DFT results

## K2ZrSnTe4 (space group P2/m)
r2SCAN+rVV10 results
reflectivity at 450 nm: 28 %
reflectivity at 550 nm: 30 %
reflectivity at 633 nm: 27 %
reflectivity at 650 nm: 28 %

## Sr2IrSi3 (space group Fmmm)
r²SCAN results
reflectivity at 450 nm: 38 %
reflectivity at 550 nm: 41 %
reflectivity at 633 nm: 51 %
reflectivity at 650 nm: 52 %

## Cu2GeTe4 (space group I-42m)
r2SCAN+rVV10 results
reflectivity at 450 nm: 28 %
reflectivity at 550 nm: 20 %
reflectivity at 633 nm: 26 %
reflectivity at 650 nm: 27 %

## SrMg6Ag6 (space group Immm)
r²SCAN results
reflectivity at 450 nm: 74 %
reflectivity at 550 nm: 86 %
reflectivity at 633 nm: 87 %
reflectivity at 650 nm: 88 %

## CoPd3 (space group Pm-3m)
r²SCAN results
reflectivity at 450 nm: 66 %
reflectivity at 550 nm: 65 %
reflectivity at 633 nm: 68 %
reflectivity at 650 nm: 69 %

## ordered SrGa3.5Al0.5 (space group P-4m2)
r²SCAN results
reflectivity at 450 nm: 64 %
reflectivity at 550 nm: 59 %
reflectivity at 633 nm: 58 %
reflectivity at 650 nm: 58 %

## Sr2Ir4ZnSb3 (space group P-4m2)
r²SCAN results
reflectivity at 450 nm: 45 %
reflectivity at 550 nm: 54 %
reflectivity at 633 nm: 55 %
reflectivity at 650 nm: 55 %

## W4BeB3 (space group Pmm2)
r²SCAN results
reflectivity at 450 nm: 50 %
reflectivity at 550 nm: 51 %
reflectivity at 633 nm: 58 %
reflectivity at 650 nm: 60 %

## LaRhPtIn2 (space group P4/nmm)
r²SCAN results
reflectivity at 450 nm: 46 %
reflectivity at 550 nm: 52 %
reflectivity at 633 nm: 54 %
reflectivity at 650 nm: 54 %

## TiNbSi (space group Pnma)
r²SCAN results
reflectivity at 450 nm: 50 %
reflectivity at 550 nm: 53 %
reflectivity at 633 nm: 55 %
reflectivity at 650 nm: 55 %

## YZrRu2 (space group Fm-3m)
r²SCAN results
reflectivity at 450 nm: 41 %
reflectivity at 550 nm: 46 %
reflectivity at 633 nm: 50 %
reflectivity at 650 nm: 51 %

## V2WSi2 (space group P4/mbm)
r²SCAN results
reflectivity at 450 nm: 46 %
reflectivity at 550 nm: 49 %
reflectivity at 633 nm: 53 %
reflectivity at 650 nm: 53 %

## Y4BiAs3 (space group P63/mmc)
r2SCAN+rVV10 results
reflectivity at 450 nm: 35 %
reflectivity at 550 nm: 37 %
reflectivity at 633 nm: 36 %
reflectivity at 650 nm: 37 %

## TbNi2Sb2 (space group P4/nmm)
r²SCAN results
reflectivity at 450 nm: 47 %
reflectivity at 550 nm: 51 %
reflectivity at 633 nm: 52 %
reflectivity at 650 nm: 52 %

## MoRu3 (space group Imm2)
r²SCAN results
reflectivity at 450 nm: 68 %
reflectivity at 550 nm: 67 %
reflectivity at 633 nm: 67 %
reflectivity at 650 nm: 67 %

## Au2ZnAl (space group Cm)
r²SCAN results
reflectivity at 450 nm: 65 %
reflectivity at 550 nm: 68 %
reflectivity at 633 nm: 75 %
reflectivity at 650 nm: 76 %

## Ir2B3 (space group C2/m)
r²SCAN results
reflectivity at 450 nm: 43 %
reflectivity at 550 nm: 45 %
reflectivity at 633 nm: 47 %
reflectivity at 650 nm: 47 %

## Sc3SeS3 (space group I4132)
r²SCAN results
reflectivity at 450 nm: 30 %
reflectivity at 550 nm: 19 %
reflectivity at 633 nm: 18 %
reflectivity at 650 nm: 18 %

## Ti6C4Sb (space group Cmcm)
r²SCAN results
reflectivity at 450 nm: 47 %
reflectivity at 550 nm: 46 %
reflectivity at 633 nm: 47 %
reflectivity at 650 nm: 47 %

## YNi4ZnAl2 (space group R-3m)
r²SCAN results
reflectivity at 450 nm: 52 %
reflectivity at 550 nm: 59 %
reflectivity at 633 nm: 63 %
reflectivity at 650 nm: 64 %

## Mg9AgIn2 (space group P4/mmm)
r²SCAN results
reflectivity at 450 nm: 82 %
reflectivity at 550 nm: 84 %
reflectivity at 633 nm: 87 %
reflectivity at 650 nm: 87 %

## IrZnGa4 (space group I4/mcm)
r²SCAN results
reflectivity at 450 nm: 44 %
reflectivity at 550 nm: 45 %
reflectivity at 633 nm: 54 %
reflectivity at 650 nm: 56 %

## LaCu2AlGe (space group P4/nmm)
r²SCAN results
reflectivity at 450 nm: 47 %
reflectivity at 550 nm: 46 %
reflectivity at 633 nm: 49 %
reflectivity at 650 nm: 48 %

## AuBi2As (space group R3m)
r2SCAN+rVV10 results
reflectivity at 450 nm: 78 %
reflectivity at 550 nm: 76 %
reflectivity at 633 nm: 78 %
reflectivity at 650 nm: 78 %

## HfAu4Zn2 (space group R-3m)
r²SCAN results
reflectivity at 450 nm: 59 %
reflectivity at 550 nm: 61 %
reflectivity at 633 nm: 64 %
reflectivity at 650 nm: 65 %

## Sr4Zn2Ga (space group R-3m)
r²SCAN results
reflectivity at 450 nm: 58 %
reflectivity at 550 nm: 61 %
reflectivity at 633 nm: 63 %
reflectivity at 650 nm: 64 %

## Y2Sn3Sb (space group I41/amd)
r²SCAN results
reflectivity at 450 nm: 47 %
reflectivity at 550 nm: 51 %
reflectivity at 633 nm: 57 %
reflectivity at 650 nm: 58 %

## RhPd3B2 (space group C2/m)
r²SCAN results
reflectivity at 450 nm: 46 %
reflectivity at 550 nm: 50 %
reflectivity at 633 nm: 52 %
reflectivity at 650 nm: 53 %

## Sr4Ga2Si5 (space group P2/m)
r²SCAN results
reflectivity at 450 nm: 46 %
reflectivity at 550 nm: 48 %
reflectivity at 633 nm: 43 %
reflectivity at 650 nm: 42 %

## Li2RhPtCd2In2 (space group P-4m2)
r²SCAN results
reflectivity at 450 nm: 42 %
reflectivity at 550 nm: 49 %
reflectivity at 633 nm: 64 %
reflectivity at 650 nm: 67 %

## LaNi2SbP (space group P4/nmm)
r²SCAN results
reflectivity at 450 nm: 44 %
reflectivity at 550 nm: 47 %
reflectivity at 633 nm: 49 %
reflectivity at 650 nm: 49 %

## Y2Cu2Ag (space group Cmmm)
r²SCAN results
reflectivity at 450 nm: 41 %
reflectivity at 550 nm: 50 %
reflectivity at 633 nm: 64 %
reflectivity at 650 nm: 67 %